DFT results

Task: estimate the DFT-PBE result for AuCuCo2As2 in P-4m2.
Answer: energy of formation 0.15 eV/atom

Task: estimate the GW (G0W0 from PBE) result for dolomite (CaMgC$_2$O$_6$).
Answer: theoretical smallest direct gap 8.981 eV

Q: What does DFT-PBEsol give for NbMoN2 in Pmm2 (on the lattice of WMoN2)?
A: The phonon-limited resistivity at 300 K is 15.8 μΩ cm.

Q: What does DFT (r2SCAN) give for orthorhombic sodium lead lanthanum selenide NaPbLaSe$_3$ in Cmcm, no. 63?
A: The mean electron mass is 0.23 m_e.